Calculated properties

samarium iron carbide SmFe2C2 [I4/mmm, No. 139] / AM05+U / cell volume V (10 atoms): 114.7 Å³ / volume per atom: 11.47 Å³
AuBe5-type Ni5Zr [F-43m, No. 216] / r²SCAN / unit cell volume (24 atoms): 293.7 Å³
Ru-Pt compound RuPt [R-3m, No. 166] / PET-MAD-S 1.6 (machine-learned potential) / conventional cell volume (hexagonal axes, Z = 3): 85.81 Å³
Fe-Ir compound FeIr3 [Pm-3m, No. 221] / GGA-PBE (remark: not the ground state) / volume of the unit cell (Z = 1): 55.97 Å³
cadmium aluminum oxide CdAl2O4 [Imma, No. 74] / GGA-PBEsol / unit cell volume: 295.9 Å³ / number of formula units Z: 4
white tin (Sn) / PBE+D3(BJ) / unit cell volume (4 atoms): 108.6 Å³ / volume per atom: 27.15 Å³
gallium indium antimonide Ga2InSb2 [P-3m1, No. 164] / HSE / volume of the unit cell: 138.0 Å³ / number of atoms in the cell: 5 / volume per atom: 27.60 Å³
hafnium zirconium niobium oxide Hf2ZrNbO8 [Pmm2, No. 25] / GGA-PBEsol / unit cell volume (12 atoms): 128.9 Å³
SnCu2SeTe2 [Cmc2_1, No. 36] / PET-OMat-S (machine-learned potential) / unit cell volume: 662.7 Å³ / number of formula units Z: 4
ilmenite-type SnCaO3 / r2SCANh / conventional cell volume (hexagonal axes, 30 atoms): 398.1 Å³
Os2PbSnBa2O12 [C2, No. 5] / SevenNet-0 (machine-learned potential) / cell volume V (Z = 2): 615.2 Å³ / volume per atom: 17.09 Å³
iridium niobium nitride Ir2Nb9N8 [R3m, No. 160] / r²SCAN / unit cell volume (hexagonal axes, Z = 3): 663.5 Å³
strontium oxide SrO [P6_3/mmc, No. 194] / GGA-PBEsol / unit cell volume (4 atoms): 66.60 Å³
Nb4VCrMn6 [I4/mmm] / HSE / unit cell volume: 315.3 Å³ / number of atoms in the cell: 24
W-Ir-Pb compound WIr4Pb [I4/mmm, No. 139] / r²SCAN / volume of the unit cell: 430.8 Å³ / number of atoms in the cell: 24
As2Se3 [P2_1/m, No. 11] / r2SCAN+rVV10 / unit cell volume: 956.0 Å³ / number of formula units Z: 8
Al4Sb3N [P-43m] / r²SCAN / conventional cell volume (Z = 1): 184.2 Å³
Ta3AlC2 [P63/mmc] / r²SCAN / cell volume V (Z = 2): 158.4 Å³ / volume per atom: 13.20 Å³
Au2SbI [C2/m, No. 12] / r2SCAN+rVV10 / unit-cell volume: 473.9 Å³ / number of formula units Z: 4
Sr-Ca-Au-Zn compound SrCaAu2Zn [Imm2, No. 44] / r2SCAN+rVV10 / volume of the unit cell: 240.7 Å³ / number of atoms in the cell: 10
magnesium zinc cadmium oxide Mg6Zn3CdO10 [Pm, No. 6] / SevenNet-0 (machine-learned potential) / conventional cell volume: 204.7 Å³ / number of atoms in the cell: 20
gallium scandium nitride GaSc5N6 [P-6m2, No. 187] / PET-OMat-S (machine-learned potential) / unit cell volume (12 atoms): 159.3 Å³
molybdenum osmium silicide MoOs5Si4 [P4/mmm, No. 123] / r²SCAN / unit cell volume: 130.7 Å³ / number of atoms in the cell: 10
Hf-Ir-Cu compound HfIrCu2 [P4/mmm, No. 123] / GGA-PBEsol / cell volume (Z = 1): 57.09 Å³
lithium magnesium oxide Li6MgO4 [R-3m, No. 166] / r²SCAN / cell volume V (hexagonal axes, Z = 3): 268.6 Å³
manganese palladium fluoride MnPd2F6 [Pnnm, No. 58] / r2SCAN+U / conventional cell volume (18 atoms): 247.1 Å³
barium palladium phosphide Ba2Pd3P3 [Immm, No. 71] / GGA-PBEsol / cell volume: 639.6 Å³ / number of atoms in the cell: 32
strontium zinc antimonide SrZn2Sb2 [P-3m1, No. 164] / PET-MAD-S 1.6 (machine-learned potential) / unit cell volume (5 atoms): 135.9 Å³ / volume per atom: 27.17 Å³
Y2IrAg [P4/mmm] / r²SCAN / cell volume (4 atoms): 87.56 Å³
niobium molybdenum carbide NbMo7C4 [P3m1, No. 156] / HSE / volume of the unit cell (12 atoms): 149.1 Å³
AlIn4N2As3 [R3m, No. 160] / SevenNet-l3i5 (machine-learned potential) / volume of the conventional unit cell (hexagonal axes, 30 atoms): 670.7 Å³ / volume per atom: 22.36 Å³
hafnium cobalt nickel silicide Hf2CoNi3Si4 [C222, No. 21] / GGA-PBEsol / unit cell volume (20 atoms): 263.3 Å³